Simulation summary

At the r²SCAN level, cubic Rh<sub>7</sub>Y<sub>4</sub>As<sub>6</sub> in Im-3m, cubic shows an energy above hull of 8 meV/atom, a cohesive energy of 5.32 eV/atom, a states at Fermi level of 0.40 per eV per atom, an unenhanced Sommerfeld coefficient of 16.1 mJ/(mol K²) and a density of 8.67 g/cm³.
At the PBEsol+DMFT level, cubic CoN in F-43m, cubic shows an electronic heat capacity coefficient γ of 5.152 mJ/(mol K²).
At the r²SCAN level, rhombohedral ZnAg<sub>2</sub>CuY<sub>4</sub> in R-3m, rhombohedral shows an energy above hull of 20 meV/atom, a cohesive energy of 3.75 eV/atom, a states at Fermi level of 0.58 per eV per atom, an unenhanced Sommerfeld coefficient of 10.96 mJ/(mol K²) and a density of 6.37 g/cm³.
According to PET-OMAD-S (machine-learned potential), GaAlSb2 in P21/m has a lowest optical phonon at the zone centre (negative if imaginary) of 28.54 cm⁻¹, a mean linear thermal expansion coefficient at 300 K of 4.566 10⁻⁶/K, a mean Grüneisen parameter at 300 K of 0.483, a heat capacity at constant pressure at 300 K of 93.72 J/(mol K) and an entropy at 298.15 K of 147.16 J/(mol K).